DFT results

| crystal | space group | case | functional | result | measured |
|---|---|---|---|---|---|
| Cu2GaAlSe4 | Pmn21 | non-spin-polarized | r2SCAN meta-GGA | D_calc 5.16 g/cc; cohesive energy 3.69 eV atom⁻¹ | - |
| TaNbSi4 | P4/mmm | - | GGA-PBEsol | D_calc 7.404 g/cc; ⟨dNN⟩ 2.667 Å; lattice parameter a 3.255 Å; cell parameter along the c axis 8.178 Å; average distance from the Nb site to its 10 nearest neighbors 2.687 Å | - |
| LaBe2Si2 | I4/mmm | - | r2SCAN meta-GGA | D_calc 4.40 g/cc; E_hull (compound itself excluded from the hull) 77 meV per atom; cohesive energy 4.54 eV atom⁻¹; DOS(EF) 0.40 per eV per atom | - |
| SmLuO3 | Cm | - | GGA-PBE | D_calc 8.70 g/cc; E_hull (compound itself excluded from the hull) 35 meV per atom | - |
| Mg3CdTa2O9 | P3c1 | - | r2SCAN meta-GGA | D_calc 6.80 g/cc; E_hull (compound itself excluded from the hull) 17 meV per atom; cohesive energy 6.03 eV atom⁻¹ | - |
| Na2AgPb | Cmcm | - | r2SCAN meta-GGA | D_calc 5.69 g/cc; E_hull (compound itself excluded from the hull) 46 meV per atom; cohesive energy 2.10 eV atom⁻¹; DOS(EF) 0.26 per eV per atom | - |
| RbCrCl4 | P4/mmm | - | r²SCAN+U | D_calc 2.68 g/cc; E_hull (compound itself excluded from the hull) 174 meV per atom | - |
| Ca3GeTe4 | R3m | - | rev-vdW-DF2 | D_calc 4.67 g/cc | - |
| YTh | P4/mmm | - | r2SCAN meta-GGA | D_calc 8.20 g/cc; cohesive energy 4.97 eV atom⁻¹; DOS(EF) 1.145 per eV per atom | - |
| CuHgSi3As5 | P1 | - | r2SCAN meta-GGA | D_calc 5.49 g/cc; E_hull (compound itself excluded from the hull) 31 meV per atom; cohesive energy 3.34 eV atom⁻¹ | - |
| Ca2MgWO6 | R3 | - | GGA-PBEsol | D_calc 5.48 g/cc | - |
| CdSb2O6 | P-31m | - | r2SCAN meta-GGA | D_calc 6.49 g/cc; E_hull (compound itself excluded from the hull) -47 meV per atom; cohesive energy 4.12 eV atom⁻¹ | - |
| SrZnGe | P63/mmc | - | r²SCAN+rVV10 | D_calc 5.19 g/cc; E_hull (compound itself excluded from the hull) -81 meV per atom; cohesive energy 3.20 eV atom⁻¹; DOS(EF) 0.14 per eV per atom | - |
| LiBaNbSe4 | I-4 | - | GGA-PBE | D_calc 4.22 g/cc; E_hull (compound itself excluded from the hull) 34 meV per atom; cohesive energy 4.21 eV atom⁻¹ | - |
| BaPtGa | P213 | - | r2SCAN meta-GGA | D_calc 8.23 g/cc; E_hull (compound itself excluded from the hull) -96 meV per atom; cohesive energy 4.44 eV atom⁻¹; DOS(EF) 0.62 per eV per atom | - |
| Ba2MgWSe6 | Fm-3m | - | r2SCAN meta-GGA | D_calc 5.940 g/cc; ⟨dNN⟩ 2.736 Å; lattice parameter a 10.23 Å; average distance from the Se site to its 2 nearest neighbors 2.557 Å | - |
| Li2Pd2In | P41212 | - | r2SCAN meta-GGA | D_calc 7.54 g/cc; E_hull (compound itself excluded from the hull) 89 meV per atom; cohesive energy 3.21 eV atom⁻¹; DOS(EF) 0.37 per eV per atom | - |
| beta-CuI | P-3m1 | - | r²SCAN+rVV10 | D_calc 6.02 g/cc; cohesive energy 2.95 eV atom⁻¹ | CuI (F-43m): cohesive energy = 123 kcal/mol; CuI (marshite, F-43m): density = 5.67 g/cm³ |
| KNa(IO3)2 | P21 | - | r2SCAN meta-GGA | D_calc 4.10 g/cc; E_hull (compound itself excluded from the hull) 19 meV per atom; cohesive energy 3.10 eV atom⁻¹ | - |
| Na2NbVN4 | P4mm | - | r2SCAN meta-GGA | D_calc 3.68 g/cc; cohesive energy 4.96 eV atom⁻¹ | - |
| CaRuSiH | P4/nmm | - | r2SCAN meta-GGA | D_calc 4.29 g/cc; E_hull (compound itself excluded from the hull) 105 meV per atom; cohesive energy 4.48 eV atom⁻¹; DOS(EF) 0.29 per eV per atom | - |
| Hg2SCN | C2/m | - | r²SCAN+D4 | D_calc 7.06 g/cc | - |
| ZnUO4 | R-3m | - | r²SCAN+D4 | D_calc 8.80 g/cc; E_hull (compound itself excluded from the hull) 82 meV per atom | - |
| LiMnVF6 | P-31c | - | GGA-PBE | D_calc 3.55 g/cc; cohesive energy 4.69 eV atom⁻¹ | LiMnVF6 (trigonal, LiMnGaF6 type, P321): density = 3.705 g/cm³ (X-ray density) |